With PET-OMat-S (machine-learned potential), we obtain for α-aluminum fluoride a cell volume (hexagonal axes) of 277.9 Å³ and a number of atoms in the cell of 24.
With HSE06, we obtain for Li5AgO4 (C2/m) a cell volume of 201.3 Å³, a number of formula units Z of 2 and a volume per atom of 10.07 Å³.
Calculations on CdRuTe4 (P2/m) with r2SCAN yield a cell volume of 169.4 Å³, a number of atoms in the cell of 6 and a volume per atom of 28.23 Å³.
With r2SCAN, we obtain for Pd8AuZn2 (C2/m) a cell volume (22 atoms) of 326.7 Å³.